Simulation summary

- ZnAu2O4 (space group I41/a): HSE06 calculated band gap 2.82 eV
- NaMoO₂(AsO₄) (space group Pca2₁): HSE06 calculated band gap 4.22 eV
- KPb₂Cl₅ (space group Cmmm): HSE06 calculated band gap 3.49 eV [lab value: KPb2Cl5 (monoclinic, P21/c): band gap = 4.79 eV]
- LaCe₂I₂Br₅ (space group I4/mmm): r²SCAN+U calculated band gap 0.00 eV
- TaCoP (space group P-62m): r2SCAN calculated band gap 0.00 eV
- RbHSe (space group Pmc21): DD-RSH-CAM with spin-orbit coupling calculated band gap 4.95 eV
- IrZn₂ (space group P4/mmm): r2SCAN calculated band gap 0.00 eV [lab value: IrZn2 (phase not stated): band gap = 0 eV (a metal, no gap)]
- ordered In₀.₅Ga₀.₅Te (space group I4/mcm), optimized at 4 GPa from an initial I4/mcm cell: HSEsol calculated band gap 0.00 eV